cesium tin lead selenide Cs2SnPbSe6 (P1, No. 1), (001)-plane biaxial strain: +2%, cell clamped out of plane
functional: DFT-PBEsol
theoretical direct band gap: 0.473 eV

alpha-GeTe (R3m), +1% uniaxial strain along [1-100], other dimensions held
functional: WC
theoretical direct band gap: 0.552 eV